| Formula | Space group | Theory | Remark | Result |
|---|---|---|---|---|
| orthorhombic Ca5ZnO6 (calcium zinc oxide) | Amm2, orthorhombic | PBEsol | - | unit cell volume (Z = 2) 365.4 Å³ |
| trigonal SbGaSe2Te | P3m1, trigonal | rev-vdW-DF2 | - | unit cell volume 392.3 Å³; number of formula units Z 3 |
| trigonal Mg2HgSeTe2 | P3m1, trigonal | PBEsol | doubtful | unit cell volume (Z = 1) 188.6 Å³; volume per atom 31.43 Å³ |
| orthorhombic intermetallic AlTiZnGa | Pmmm, orthorhombic | vdW-DF-cx | - | unit cell volume (4 atoms) 59.54 Å³ |
| trigonal NbW3VC5 (niobium tungsten vanadium carbide) | P3m1, trigonal | PBEsol | - | unit cell volume (10 atoms) 102.5 Å³ |
| orthorhombic cesium strontium chloride | Cmcm, orthorhombic | PBEsol | - | unit cell volume 664.0 Å³; number of atoms in the cell 20 |
| NaTi2(AsO4)3 | R-3c | HSE06 | - | unit cell volume (hexagonal axes) 1514 Å³; number of formula units Z 6 |
| trigonal CdZnO2 (cadmium zinc oxide) | P3m1, trigonal | LDA | - | unit cell volume 53.73 Å³; number of formula units Z 1; volume per atom 13.43 Å³ |
| Hf6ON2 | P-31m | r2SCAN+rVV10 | - | unit cell volume 136.3 Å³; number of atoms in the cell 9 |
| YLuPAsO8 | I-4m2 | r2SCAN | - | unit cell volume (Z = 2) 294.6 Å³ |
| Cs2TiMoN4 | F-43m | LDA | - | unit cell volume (Z = 4) 623.0 Å³ |
| triclinic LiV2C21S4 | P1, triclinic | r2SCAN | - | unit cell volume 638.4 Å³; number of formula units Z 2 |
| orthorhombic intermetallic Mn3PtZn4 | Cmmm, orthorhombic | PBEsol | - | unit cell volume (Z = 2) 211.3 Å³ |
| BiRu2O7 | I212121 | r2SCAN | - | unit cell volume 528.4 Å³; number of atoms in the cell 40; volume per atom 13.21 Å³ |
| tetragonal KInTe2 (potassium indium telluride) | I4/mcm, tetragonal | r2SCAN | - | unit cell volume (Z = 4) 563.6 Å³; volume per atom 35.22 Å³ |
| cubic Laves phase Be2Cu | - | PET-OMat-S (machine-learned potential) | - | unit cell volume 214.6 Å³; number of atoms in the cell 24; volume per atom 8.943 Å³ |
| Sn2HfGeO6 | R3 | rev-vdW-DF2 | - | unit cell volume (hexagonal axes, Z = 3) 485.5 Å³ |
| Ta3WS8 | Pma2 | r2SCAN+rVV10 | - | unit cell volume 1402 Å³; number of atoms in the cell 72 |
| tetragonal ZnMn3Al8O16 (zinc manganese aluminum oxide) | P-4m2, tetragonal | r2SCAN+U | - | unit cell volume (Z = 1) 273.3 Å³ |
| tetragonal P2O2Te | I4/mmm, tetragonal | r2SCAN | - | unit cell volume (10 atoms) 142.7 Å³ |
| cubic Y4RhPt6Ge6 (yttrium rhodium platinum germanide) | Im-3m, cubic | revTPSS | - | unit cell volume (34 atoms) 595.3 Å³ |
| rhombohedral CdHfN2 (cadmium hafnium nitride) | R-3m, rhombohedral | r2SCAN+rVV10 | - | unit cell volume (hexagonal axes, 12 atoms) 150.7 Å³ |
| tetragonal KBaI3 (potassium barium iodide) | P4/mbm, tetragonal | PBE | - | unit cell volume (10 atoms) 555.6 Å³ |
| orthorhombic intermetallic Nb3MoRu | Cmcm, orthorhombic | r2SCAN | - | unit cell volume (20 atoms) 331.6 Å³; volume per atom 16.58 Å³ |